Calculations on HgCuAgGeSe<sub>4</sub> (space group I-4, #82) with DFT (r2SCAN) yield a cell volume V (Z = 2) of 397.0 Å³ and a volume per atom of 24.82 Å³.

With SevenNet-0 (machine-learned potential), we obtain for Cs<sub>2</sub>SbOF<sub>5</sub> (space group I4mm, #107) a cell volume V (18 atoms) of 419.3 Å³ and a volume per atom of 23.29 Å³.

Calculations on Bi<sub>4</sub>Te<sub>3</sub> (space group R-3m, #166) with MACE-MPA-0+D3(BJ) (machine-learned potential) yield a cell volume V (hexagonal axes) of 1442 Å³ and a number of formula units Z of 6.

With DFT (r2SCAN), we obtain for Zn<sub>6</sub>Sm<sub>2</sub>Sb<sub>7</sub> (space group R-3m, #166) a cell volume V (hexagonal axes, 45 atoms) of 1245 Å³.